Simulation summary

trigonal SeTeW (P3m1, No. 156) by DFT-LDA -> density of states within about 0.2 eV of the Fermi level 0.363 states/eV per atom
tetragonal CuF2O2Sr2 (I4/mmm, No. 139) by r²SCAN+rVV10 -> density of states within about 0.2 eV of the Fermi level 0.102 states/eV per atom
trigonal Ga2Ir2MgY (P-3m1, No. 164), (0001) plane strained biaxially by -1% by r2SCAN meta-GGA -> density of states within about 0.2 eV of the Fermi level 0.258 states/eV per atom, energy relative to the unstrained cell 3.607 meV/atom, mean in-plane stress, positive in tension -3.303 GPa
tetragonal AlTi5Zn2 (I4/mmm, No. 139) by BEEF-vdW -> density of states within about 0.2 eV of the Fermi level 1.087 states/eV per atom
fluorite-type PtSn2 (Fm-3m) by optB88-vdW -> density of states within about 0.2 eV of the Fermi level 0.374 states/eV per atom, mean Fermi velocity 8.851 10⁵ m/s
tetragonal Al2NbPt (P4/mmm, No. 123), [001] axis strained by +1.5%, remaining dimensions unchanged by HSE06 hybrid DFT -> density of states within about 0.2 eV of the Fermi level 0.346 states/eV per atom, mean Fermi velocity 5.368 10⁵ m/s
VMo2 (P21/m) by r2SCAN meta-GGA -> density of states within about 0.2 eV of the Fermi level 0.596 states/eV per atom
rhombohedral C2TiV (R3m, No. 160) by WC -> density of states within about 0.2 eV of the Fermi level 0.593 states/eV per atom, mean Fermi velocity 2.419 10⁵ m/s